| formula | space group | system | method | remark | result | lab value |
|---|---|---|---|---|---|---|
| PbCd(CO₃)₂ | R3̄ | - | r²SCAN | - | electron effective mass for density of states calculations 0.68 m0; effective density of states in the conduction band at 300 K 1.4e+19 cm^-3; energy offset of the second conduction band from the first 1.22 eV; effective hole mass 2.5 m0; density of states effective mass of holes 11 m0; valence band effective density of states Nv at 300 K 8.8e+20 cm^-3 | - |
| Hf₆MnPt₂ | Amm2 | - | r²SCAN | - | N_5d(EF) of Hf in states/(eV·Hf atom) 1.03; N_3d(EF) of Mn in states/(eV·Mn atom) 0.74; N_5d(EF) of Pt in states/(eV·Pt atom) 0.22 | - |
| full-Heusler TiCo₂Ga | - | (001) in-plane biaxial strain of +1.5% | r²SCAN | without LO-TO splitting | ω_max(Γ) 277 cm⁻¹ | - |
| Sr₃LaZnRuO₈ | Amm2 | - | r²SCAN | - | energy offset ΔE to the next same-spin valence band 0.01 eV | - |
| C20H26MnN4O12S2 | P-1 | (1-10) surface, ending in H2O (out of CH2O) over 2 O (out of HO2), 2 H, H, 2 H (out of CH2), H (out of H2N), C3O (out of C4O), CS, MnC2H3N2O4 (out of MnC2H4N2O4) and CS, from the bulk band edges | HSE06 | - | surface electron affinity (EA) 3.83 eV | - |
| Cr₂Te₃ | P3̄1c | (0001) face, Cr termination above 3 Te | r²SCAN | - | electron work function 3.94 eV | - |
| PaNiRh₂ | P4/mmm | - | r²SCAN | - | real part of the relative permittivity at 633 nm 15; imaginary dielectric function ε2(633 nm) 18 | - |
| Rb₂Ge₂Se₅ | C2/c | - | r2SCAN+rVV10 | - | ΔE_hull 0.0 meV/atom; E_coh 3.40 eV atom⁻¹; theoretical density 4.09 g/cm3 | Rb2Ge2Se5 (phase not stated): density 4.04 g/cm³ (calculated from X-ray cell) |
| TiMo₂V | F4̄3m | - | PBEsol | - | bulk elastic modulus 212 GPa | - |
| Ta₂RuPt₆ | C2/m | - | r²SCAN | - | optical absorption per unit volume of a small spherical particle in water between 400 and 700 nm 9.2 μm²/μm³; optical absorption per unit volume of a small spherical particle in water between 700 and 1350 nm 3.4 μm²/μm³ | - |
| Pt₂CuGa | P4/mmm | - | r²SCAN | - | computed Eg^SOC 0.00 eV | - |
| SrMgGe | Pnma | (101) face, SrGe termination above Sr | r²SCAN | - | direction-averaged surface stress (tensile positive) 0.5 N/m | - |
| Ca₂TeCl₂ | P3̄m1 | - | LDA | - | formation energy from the elements -2.25 eV atom⁻¹ | - |
| Ca₂CdAs₂ | Cmc2₁ | - | HSE06+D3 | - | net spin moment 0.00 μB per atom | - |
| PuOsB₄ | Cmmm | (010) face, Pu termination above 2 B | r²SCAN | - | magnetic moment within the atomic spheres of the uppermost Pu atoms 4.59 Bohr magnetons | - |
| Ce₂Br₅ | P2₁/m | - | r2SCAN+U | - | electron effective mass for density of states calculations 15 m0; effective density of states in the conduction band at 300 K 1.4e+21 cm^-3; energy of the next same-spin conduction band above the lowest conduction band 0.00 eV; exchange splitting between the conduction band minima of the two spin channels 0.35 eV; effective hole mass 4.7 m0; density of states effective mass of holes 2.7 m0 | - |
| Sr₃Si₀.₆₂₅Ge₀.₃₇₅O | Pnma | random substitutional alloy | HSE06 | - | computed Eg^SOC 0.68 eV; computed Eg bowing factor 0.06 eV | - |
| BaRaCaWO6 | F-43m | - | r²SCAN | - | formation energy from the elements -3.04 eV atom⁻¹ | - |
| cubic perovskite KCdF₃ | - | - | HSE06 | - | computed bandgap energy 5.11 eV | - |
| Sr₂Ag₃Zn₄Al | P4̄m2 | - | r²SCAN | - | Vzz at the Sr nucleus 1.81 ×10²¹ V/m²; η of the EFG at Sr 0.05; unsigned quadrupole coupling constant (QCC) of Sr 13.4 MHz; highest nuclear quadrupole resonance frequency of strontium 2.23 MHz; Vzz at the Al nucleus -1.08 ×10²¹ V/m²; η of the EFG at Al 0.00 | - |
| chalcopyrite InGaSb₂ | - | start: HSE06 | G₀W₀@HSE06 | - | minimum direct energy gap Eg from HSE06-based G₀W₀ 0.51 eV; smallest vertical gap relative to the band gap Eg, both from HSE06-based G₀W₀ 0.00 eV | Ga0.5In0.5Sb (alloy, F-43m): band gap 0.34 eV |
| Tl₂MoF₆ | P3̄m1 | - | r2SCAN+U | - | Mo spin moment magnitude (with SOC) 1.11 Bohr magnetons; total spin moment (SOC included) 1.99 μB per formula unit | - |
| PdPtB | Pmn2₁ | - | r²SCAN | - | elastic constant C11 291 GPa; elastic constant C12 157 GPa; elastic constant C13 169 GPa; elastic constant C22 257 GPa; elastic constant C23 219 GPa; elastic constant C33 241 GPa | - |
| Mg₂Hg₅S₇ | R3m | shear strain of +4.5% between the [0001] and [11̄00] directions | HSE06 | - | lowest optical-branch frequency at the BZ center (negative for an imaginary mode) 16.83 cm⁻¹ | - |